Simulation summary

| crystal | symmetry | method | result |
|---|---|---|---|
| LaYGa2 | Fm-3m | r2SCAN meta-GGA | convex hull distance ΔE_hull 97 meV atom⁻¹; E_coh 4.06 eV per atom; density of states at the Fermi level 0.42 per eV per atom; bare Sommerfeld coefficient 3.96 mJ/(mol K²); density 6.15 g/cm³ |
| TlGdAgTe3 | Cmcm | r2SCAN+rVV10 | convex hull distance ΔE_hull 62 meV atom⁻¹; E_coh 3.67 eV per atom; density of states at the Fermi level 0.51 per eV per atom; bare Sommerfeld coefficient 7.26 mJ/(mol K²); density 7.66 g/cm³; formation energy per atom including spin-orbit coupling -0.767 eV per atom |